compound  symmetry  method  remark  net magnetic moment [μB/formula unit]
Ba2CuUO6  I4/m  r2SCAN  -  0.00
Zn2GaHf2N5  R3m, rhombohedral  r2SCAN  -  0.00
BaRhBiO6  P312, trigonal  HSE06  another spin order may be lower  2.00
ZrNI  P21/m  r2SCAN+D3  -  0.00
Mg2In2S5  P-3m1, trigonal  r2SCAN  -  0.00
MnRuO3(SO4)  P-3  r2SCAN+U+rVV10  the magnetic order is undecided  1.0
ErInO3  P63cm  r2SCAN  4f moments left out  0.00
Mg3MnO4  I4/mmm, tetragonal  BEEF-vdW  not the ground state  5.00
Ca3ThTl2Pb6  P-3m1  r2SCAN+rVV10  -  0.00
CeTeCl  P4/nmm, tetragonal  TM  other calculations of this phase find no net moment  1.00
GdRuO4  Pc, monoclinic  r2SCAN  -  0.00
Na8CrO6  P63cm  PBE+U  another spin order may be lower  2.00
MnSnI4  P2/c, monoclinic  r2SCAN+rVV10  -  0.00
LuPdGa2  Cmcm, orthorhombic  r2SCAN  -  0.00
Sr(SCN)2  Pnnm, orthorhombic  PBEsol  -  0.00
CaFe2In3Al6  P6/mmm, hexagonal  PBE  -  0.00